crystal & symmetry & method & volume of the conventional unit cell (12 atoms) [Å³] \\
\hline
Hg3Zn3S5Se & No. 156 & PBEsol & 273.3 \\